Calculated properties

CaBe3O4 (space group P-62c) was studied in GGA-PBE, where its cell volume V (Z = 2) equals 159.8 Å³.
Ba8Ca3Nb5O24 (space group I4/mmm) was studied in r2SCAN meta-GGA, where its unit-cell volume equals 1196 Å³, its number of formula units Z equals 2 and its volume per atom equals 14.95 Å³.
Within GGA-PBEsol, Ce2ZrO6 (space group P-3m1) is found to have a cell volume of 111.1 Å³, a number of atoms in the cell of 9 and a volume per atom of 12.35 Å³.
Within PET-MAD-S 1.6 (machine-learned potential), Ta4P4Te3Se (space group C2) is found to have a volume of the conventional unit cell of 459.3 Å³ and a number of formula units Z of 2.
Ag2In2SnSb (space group R3m) was studied in r²SCAN+rVV10, where its cell volume V (hexagonal axes) equals 443.1 Å³ and its number of atoms in the cell equals 18.
In6P4AsSb (space group P3m1) was studied in HSE06 hybrid DFT, where its cell volume V equals 330.4 Å³, its number of formula units Z equals 1 and its volume per atom equals 27.54 Å³.
Within rev-vdW-DF2, NaNbOBr4 (space group C2) is found to have a cell volume V of 363.6 Å³, a number of atoms in the cell of 14 and a volume per atom of 25.97 Å³.
Ca3In2Ga (space group Cmmm) was studied in r²SCAN+rVV10, where its volume of the conventional unit cell (12 atoms) equals 318.3 Å³ and its volume per atom equals 26.53 Å³.